DFT results

At the DFT-PBE level, CuAu-type IrNb shows a cell volume of 32.07 Å³, a number of formula units Z of 1 and a volume per atom of 16.04 Å³.

According to DFT-r2SCAN, GaPdZr2 in No. 123 has a unit cell volume (4 atoms) of 73.68 Å³.

At the PET-OMAD-S (machine-learned potential) level, GeSn in No. 44 shows a unit cell volume of 342.8 Å³ and a number of formula units Z of 6.

According to DFT-r2SCAN, orthorhombic MnNiSi has a unit cell volume of 143.6 Å³ and a number of formula units Z of 4.

At the DFT-r2SCAN level, RbTiCdAs2 in Cmme shows a unit cell volume (Z = 4) of 555.8 Å³.

According to DFT-PBE, Li3NbS4 in I-43m has a unit cell volume of 311.2 Å³, a number of formula units Z of 2 and a volume per atom of 19.45 Å³.

At the PET-OMAD-S (machine-learned potential) level, CaGe2S3 in No. 139 shows a conventional cell volume of 244.0 Å³ and a number of atoms in the cell of 12.

According to r2SCAN+rVV10, CsCl-type InLa has a unit-cell volume of 61.11 Å³ and a number of formula units Z of 1.

According to WC, chalcopyrite As2MgSi in No. 122 has a unit cell volume of 381.5 Å³, a number of formula units Z of 4 and a volume per atom of 23.84 Å³.

According to r2SCAN+rVV10, AlBa2Se5Y in No. 36 has a unit cell volume (Z = 4) of 1047 Å³.

At the r2SCAN+rVV10 level, RbY2AgTe4 in Cmcm shows a volume of the conventional unit cell of 1052 Å³, a number of formula units Z of 4 and a volume per atom of 32.87 Å³.

According to DFT-r2SCAN, Cu3NbS3Se in No. 160 has a volume of the unit cell (hexagonal axes, Z = 3) of 507.2 Å³.

According to DFT-r2SCAN, B7F12Hf2N7Rb4 in No. 143 has a volume of the unit cell (Z = 1) of 495.0 Å³.

At the DFT-r2SCAN level, Cs2F2I4Sn in No. 139 shows a unit-cell volume of 745.1 Å³, a number of atoms in the cell of 18 and a volume per atom of 41.40 Å³.

According to DFT-r2SCAN, GdHg3 in No. 221 has a volume of the unit cell of 97.64 Å³ and a number of atoms in the cell of 4.

According to DFT-PBEsol, Ga2Ru2V3 in No. 166 has a conventional cell volume (hexagonal axes, Z = 3) of 281.0 Å³.